Calculated properties

## amorphous Al3O3N, C on O's site
HSE06 results
remark: this method missed its lab check in oxides; a learned potential made the glass
standard deviation of the site distribution of vertical levels for the +2 to +1 transition, referenced to the valence band top: 0.66 eV
standard deviation of the site distribution of vertical levels for the +1 to 0 transition, referenced to the valence band top: 0.45 eV
standard deviation of the site distribution of vertical levels for the 0 to +1 transition, referenced to the valence band top: 0.17 eV
standard deviation of the site distribution of vertical levels for the -1 to 0 transition, referenced to the valence band top: 0.43 eV
standard deviation of the site distribution of vertical levels for the -2 to -1 transition, referenced to the valence band top: 0.36 eV

## non-crystalline Hf$_{18.18}$Si$_{18.18}$N$_{18.18}$O$_{45.45}$ (at.%), silicon-site boron
HSE06 results
remark: this method missed its lab check in oxides; a learned potential made the glass
standard deviation of the site distribution of vertical levels for the 0 to -1 transition, referenced to the valence band top: 0.27 eV

## amorphous Y2O3, H on O's site
HSE06 results
remark: this method missed its lab check; a learned potential made the glass; only 2 of 6 sites gave a value
standard deviation of the site distribution of vertical levels for the +1 to 0 transition, referenced to the valence band top: 0.26 eV
standard deviation of the site distribution of vertical levels for the 0 to -1 transition, referenced to the valence band top: 0.38 eV

## non-crystalline Zr$_{33.33}$O$_{66.67}$ (at.%), oxygen-site selenium
HSE06 results
remark: this method missed its lab check; a learned potential made the glass; only 3 of 6 sites gave a value
standard deviation of the site distribution of vertical levels for the -1 to 0 transition, referenced to the valence band top: 0.58 eV

## amorphous In2O3, Ag on In's site
HSE06 results
remark: this method missed its lab check; a learned potential made the glass; often inside a band
standard deviation of the site distribution of vertical levels for the 0 to +1 transition, referenced to the valence band top: 0.09 eV
standard deviation of the site distribution of vertical levels for the 0 to -1 transition, referenced to the valence band top: 0.24 eV
standard deviation of the site distribution of vertical levels for the -1 to -2 transition, referenced to the valence band top: 0.19 eV

## non-crystalline Zn$_{20}$Sn$_{20}$O$_{60}$ (at.%), oxygen-site vacancy
HSE06 results
remark: this method missed its lab check; a learned potential made the glass
standard deviation of the site distribution of vertical levels for the +1 to +2 transition, referenced to the valence band top: 0.20 eV
standard deviation of the site distribution of vertical levels for the 0 to +1 transition, referenced to the valence band top: 0.39 eV

## non-crystalline Al$_{25}$Hf$_{12.5}$O$_{62.5}$ (at.%), oxygen-site carbon
HSE06 results
remark: this method missed its lab check; a learned potential made the glass
standard deviation of the site distribution of vertical levels for the +2 to +1 transition, referenced to the valence band top: 0.58 eV
standard deviation of the site distribution of vertical levels for the +1 to +2 transition, referenced to the valence band top: 0.39 eV
standard deviation of the site distribution of vertical levels for the +1 to 0 transition, referenced to the valence band top: 0.63 eV
standard deviation of the site distribution of vertical levels for the 0 to +1 transition, referenced to the valence band top: 0.63 eV
standard deviation of the site distribution of vertical levels for the -1 to 0 transition, referenced to the valence band top: 0.26 eV
standard deviation of the site distribution of vertical levels for the -1 to -2 transition, referenced to the valence band top: 0.68 eV

## non-crystalline Si$_{33.33}$O$_{66.67}$ (at.%), silicon-site sulfur
HSE06 results
remark: this method missed its lab check; a learned potential made the glass; HSE06 spreads holes too much in silica
standard deviation of the site distribution of vertical levels for the +1 to 0 transition, referenced to the valence band top: 0.41 eV
standard deviation of the site distribution of vertical levels for the 0 to +1 transition, referenced to the valence band top: 0.19 eV
standard deviation of the site distribution of vertical levels for the -1 to 0 transition, referenced to the valence band top: 0.31 eV

## non-crystalline Ca$_{10}$Mg$_{10}$Si$_{20}$O$_{60}$ (at.%), magnesium-site iron
HSE06 results
remark: this method missed its lab check; a learned potential made the glass; HSE06 spreads holes too much in silica; only 2 of 6 sites gave a value
standard deviation of the site distribution of vertical levels for the +2 to +1 transition, referenced to the valence band top: 0.19 eV
standard deviation of the site distribution of vertical levels for the 0 to -1 transition, referenced to the valence band top: 0.07 eV

## non-crystalline Ga$_{40}$O$_{60}$ (at.%), silver interstitial defect
HSE06 results
remark: this method missed its lab check; a learned potential made the glass; only 2 of 6 sites gave a value
standard deviation of the site distribution of vertical levels for the +2 to +3 transition, referenced to the valence band top: 0.38 eV

## amorphous Sc2O3, interstitial C
HSE06 results
remark: this method missed its lab check; a learned potential made the glass; often inside a band
standard deviation of the site distribution of vertical levels for the +2 to +3 transition, referenced to the valence band top: 0.16 eV

## amorphous In–Ga–Zn–O (14.3 at.% In, 14.3 at.% Ga, 14.3 at.% Zn and 57.1 at.% O), magnesium dopant on a zinc site (MgZn)
HSE06 results
remark: this method missed its lab check; a learned potential made the glass; only 3 of 6 sites gave a value
standard deviation of the site distribution of vertical levels for the +1 to 0 transition, referenced to the valence band top: 0.20 eV